First-principles data

formula  space group  case  method  result
SnGeSeTe  No. 6  neutral Te vacancy (V_Te), 32-atom cell  PBEsol  theoretical energy gap between occupied and unoccupied states 0.000 eV
In8P3As5  R3m  -  PBEsol  theoretical energy gap between occupied and unoccupied states 0.000 eV
W₃MoS₃Te₅  No. 1  neutral Te vacancy (V_Te) (site 1 of 5), 24-atom cell  LAK  theoretical energy gap between occupied and unoccupied states 0.000 eV
SrAuBi  P63/mmc  -  HSE06  theoretical energy gap between occupied and unoccupied states 0.066 eV
CaZnSbH  No. 166  Ge incorporated on the Sb sublattice (Ge_Sb), 1 in 8  SOGGA  theoretical energy gap between occupied and unoccupied states 0.000 eV
indium gallium selenide (In₃GaSe₄)  No. 160  neutral Ga vacancy (V_Ga), 32-atom cell  PBEsol+D3  theoretical energy gap between occupied and unoccupied states 0.000 eV
In₅AsSb₄  No. 8  neutral H in an interstitial position (Hᵢ), 30-atom cell  OFR2  theoretical energy gap between occupied and unoccupied states 0.000 eV
Cu₂CdGeTe₄  No. 121  Bi incorporated on the Te sublattice (Bi_Te), 12.5% Bi  HSE06  theoretical energy gap between occupied and unoccupied states 0.000 eV
calcium lanthanum ruthenium oxide (Ca₂LaRuO₆)  No. 148  Re incorporated on the Ru sublattice (Re_Ru), 1 in 4  PBEsol  theoretical energy gap between occupied and unoccupied states 0.000 eV
Mg₂Cd₂STe₃  No. 5  As incorporated on the Te sublattice (As_Te) (site 2 of 2), 1 in 12  DD-r2SCANH  theoretical energy gap between occupied and unoccupied states 1.287 eV; net μ_spin per cell 1 μB; largest single-site spin moment (m_max) 0.463 μB
copper mercury gallium sulfide (CuHg₂GaS₄)  No. 82  -  r2SCAN  theoretical energy gap between occupied and unoccupied states 0.177 eV
niobium telluride (Nb₃Te₅)  No. 1  neutral Nb vacancy (V_Nb) (site 2 of 6), 32-atom cell  HSE06  theoretical energy gap between occupied and unoccupied states 0.000 eV
zirconium pentatelluride  No. 63  Sc incorporated on the Zr sublattice (Sc_Zr), 1 in 6  optB86b-vdW  theoretical energy gap between occupied and unoccupied states 0.000 eV
tetradymite (Bi₂Te₂S)  -  Sb incorporated on the Bi sublattice (Sb_Bi), 1 in 14  rVV10  theoretical energy gap between occupied and unoccupied states 0.147 eV